Computed values

Ti<sub>6</sub>RhGa<sub>5</sub> [Immm] by r2SCAN -> volume 15 Å³/atom
F-43m ZnS(110) on F-43m CuCl(110) by r2SCAN+rVV10 (remark: not checked against measurements) -> valence offset (film less substrate) -1.52 eV, conduction offset (film less substrate) 0.30 eV